Simulation summary

crystal; space group; method; hull distance [meV per atom]; atomization energy per atom [eV atom⁻¹]; density of states at the Fermi level [per eV per atom]; unenhanced Sommerfeld coefficient γ [mJ/(mol K²)]; density [g/cm^3]
Zr3Zn3C; Fd-3m; r2SCAN; 0.0; 4.72; 0.70; 11.48; 7.08